Calculated properties

Within HLE17, CaMgFe6O10 [Amm2, #38] (remark: another spin order may be lower) is found to have a net magnetic moment per formula unit of 28.00 μB.

Na4BaGe2Si10B2O30 [P-1, #2] was studied in r²SCAN, where its net magnetic moment per formula unit equals 0.00 μB.